Simulation summary

Task: estimate the PET-OMat-S (machine-learned potential) result for TiSi3O8 (Pmmm).
Answer: mean atomic volume 9 Å³/atom

Task: estimate the r²SCAN result for a (010)-oriented surface of BiMg2O2(PO4) (Cmcm) (top layer half a plane of O, then BiMg2, from the bulk band edges).
Answer: surface IP 5.2 eV

Task: estimate the HSE06 result for Mg2AuGaSe4 (I-42m).
Answer: softest optical mode frequency at q = 0 (negative if unstable) 15.34 1/cm

Task: estimate the r²SCAN+rVV10 result for Pr3CCl5 (C2/c).
Answer: average net Bader charge per Pr atom 1.93 e, average net Bader charge per C atom -1.89 e and average net Bader charge per Cl atom -0.78 e

Q: What does r²SCAN+rVV10 with HSE06 band edges give for NiAl(110) on Al-ended LiAlO2(101) (γ-LiAlO2 structure)?
A: The n-SBH is 2.81 eV.

Q: What does PBEsol+DMFT give for Ti3Te2 (I4/mmm) (in the unit cell of Hf3Te2)?
A: The maximum long-time d-shell magnetic moment in the paramagnetic phase is 0.341 Bohr magnetons, the maximum instantaneous local moment of a d shell is 1.701 Bohr magnetons and the quasiparticle mass enhancement factor m*/mb is 1.308.

Task: estimate the r²SCAN+rVV10 result for Sb3Se2 (R-3m).
Answer: PDOS(EF) of antimony 5s orbitals per eV per atom of Sb 0.15, PDOS(EF) of antimony 5p orbitals per eV per atom of Sb 0.33 and PDOS(EF) of selenium 4p orbitals per eV per atom of Se 0.70

Task: estimate the HSE06 result for BiAlO3 (Pnma).
Answer: calculated Eg 3.5 eV

Q: What does r²SCAN+rVV10 give for La2InSb (Cmcm)?
A: The stiffness coefficient c11 is 86.9 GPa, the stiffness coefficient c12 is 32.0 GPa, the stiffness coefficient c13 is 48.2 GPa, the stiffness coefficient c22 is 89.7 GPa, the stiffness coefficient c23 is 23.2 GPa and the stiffness coefficient c33 is 88.9 GPa.

Q: What does r²SCAN give for Nd2Ir3Ge5 (Ibam)?
A: The small-sphere absorption in water over the 400–700 nm range is 12 μm²/μm³ and the small-sphere absorption in water over the 700–1350 nm range is 6.5 μm²/μm³.

Q: What does r²SCAN+D3(BJ)-ATM give for a substitutional tin impurity at the gallium site (SnGa) in AgZn2GaSe4 (Pm) (substitution level 1/4)?
A: The substitution energy is 1.2 eV.

Task: estimate the r²SCAN result for the (110) surface of Hf4N (Pm-3m) (ending in half a plane of Hf2N over 2 Hf).
Answer: work function 3.4 eV

Q: What does r²SCAN give for Zn3Te2O (Cmc21)?
A: The directionally averaged lattice thermal conductivity κL at 300 K is 6.000 W/m-K and the average κL at 300 K (isotopically pure) is 6.166 W/m-K.

Q: What does HSE06 give for C26H30N8NiS4 (P-1)?
A: The calculated Eg is 2.4 eV.

Q: What does HSE06+SOC give for hole-type charge carriers in KAuF6 (R-3m) (remark: The holes are so heavy that they may hop rather than move in bands, which the calculation assumes)?
A: The thermoelectric power (TEP) at 600 K with doping of 1e+18 per cubic centimetre is 840 μV K⁻¹, the thermoelectric power (TEP) at 600 K with doping of 1e+19 per cubic centimetre is 642 μV K⁻¹, the thermoelectric power (TEP) at 600 K with doping of 1e+20 per cubic centimetre is 443 μV K⁻¹ and the thermoelectric power (TEP) at 600 K with doping of 1e+21 per cubic centimetre is 240 μV K⁻¹.

Q: What does r²SCAN+U shifted to the HSE06 gap give for K2WF6 (P42/mnm)?
A: The refractive index extrapolated to infinite wavelength is 1.45, the ion-clamped dielectric constant is 2.10, the real part of the complex refractive index at 589 nm is 1.46, the zero-frequency electronic birefringence Δn(0) is 0.008, the birefringence Δn at 589 nm is 0.009 and the photon energy at which the direct absorption coefficient reaches 1 μm⁻¹ is 6.35 eV.

Task: estimate the r²SCAN result for RbCrP2O5S2 (C2).
Answer: depth of the other spin channel's band edge below the valence band maximum 0.58 eV and energy separation between the spin-up and spin-down conduction band minima 0.83 eV

Q: What does r²SCAN+SOC give for hole-type charge carriers in PtS (P42/mmc) (remark: The undoped crystal's own electrons and holes change the coefficient by 10 μV/K or more up to 10¹⁸ per cm³ at 600 K and up to 10¹⁹ at 900 K, and the second set's often at heavier doping and lower temperature too. Those values, of which some even have their sign reversed, hang on the gap, and on giving electrons and holes the same relaxation time. r2SCAN usually makes a gap too narrow. HSE06 gives these bands a gap of 1.48 eV)?
A: The thermoelectric power (TEP) at 300 K with doping of 1e+18 per cubic centimetre is 476 μV K⁻¹, the thermoelectric power (TEP) at 300 K with doping of 1e+19 per cubic centimetre is 286 μV K⁻¹, the thermoelectric power (TEP) at 300 K with doping of 1e+20 per cubic centimetre is 148 μV K⁻¹ and the thermoelectric power (TEP) at 300 K with doping of 1e+21 per cubic centimetre is 78 μV K⁻¹.

Q: What does r²SCAN+rVV10 and r²SCAN give for LiClO4·3H2O (P63mc)?
A: The k²_max (thickness-shear mode) is 0.2 %, the largest effective e31 of a substrate-clamped film is 0.05 C m⁻² and the largest energy harvesting figure of merit e31,f²/ε is 0.05 GPa.

Q: What does r²SCAN give for Cm2SnS5 (Pbam)?
A: The density of states effective mass for electrons is 0.23 mₑ, the Nc at 300 K is 2.7e+18 cm^-3, the separation between the lowest conduction band and the next one of the same spin is 1.14 eV, the effective mass (holes) is 1.0 mₑ, the valence band DOS mass is 1.6 mₑ and the effective DOS Nv (T = 300 K) is 5.2e+19 cm^-3.

Q: What does r²SCAN+U give for NaUO(PO4) (C2/c)?
A: The average net Bader charge per Na atom is 0.91 e, the average net Bader charge per U atom is 2.67 e, the average net Bader charge per P atom is 3.87 e and the average net Bader charge per O atom is -1.49 e.

Task: estimate the r²SCAN result for a self-localized hole in chalcopyrite CuGaSe2 (remark: no self-trapped carrier was found).
Answer: trapping energy 0.00 eV

Q: What does r²SCAN+rVV10 give for C12H28N12O2 (P-1)?
A: The Vzz(O) is -16.2 ×10²¹ V/m², the electric field gradient asymmetry η at the oxygen nucleus is 0.98, the size of the O NMR quadrupolar coupling CQ is 10.0 MHz and the highest-frequency O NQR line is 2.65 MHz.

Q: What does PET-OMat-S (machine-learned potential) give for Pb5CdSe6 (C2/m)?
A: The Hill shear modulus is 21.03 GPa, the E_Hill is 54.99 GPa, the Poisson's ratio νH in the Hill approximation is 0.307, the polycrystalline longitudinal elastic wave velocity vl is 3.123 km s⁻¹, the transverse wave speed cT in a polycrystalline solid is 1.647 km s⁻¹ and the Debye temperature from elastic wave velocities is 178.5 K.